BaAuZnGa2 in I-4m2; r2SCAN meta-GGA; Fermi-level DOS including spin-orbit effects: 0.54 per eV per atom
BaSr<sub>2</sub>BiO<sub>6</sub> in P2<sub>1</sub>/c; r2SCAN meta-GGA; Fermi-level DOS including spin-orbit effects: 0.29 per eV per atom
Ba<sub>2</sub>AuSi<sub>3</sub> in Fmmm; r2SCAN meta-GGA; Fermi-level DOS including spin-orbit effects: 0.17 per eV per atom
TaZn in Cmme; r2SCAN meta-GGA; Fermi-level DOS including spin-orbit effects: 0.37 per eV per atom; atomisation energy per atom including spin-orbit effects: 4.52 eV atom⁻¹
Sr<sub>2</sub>CuAu<sub>4</sub>Sn<sub>3</sub> in P-4m2; r2SCAN meta-GGA; Fermi-level DOS including spin-orbit effects: 0.32 per eV per atom
CsTl2(CO3)2 in P-1; r2SCAN meta-GGA; Fermi-level DOS including spin-orbit effects: 0.14 per eV per atom
Y4Te3S in R-3m; r2SCAN+rVV10; Fermi-level DOS including spin-orbit effects: 0.39 per eV per atom
Ag3HfBr2F6 in C2/m; r2SCAN meta-GGA; Fermi-level DOS including spin-orbit effects: 0.37 per eV per atom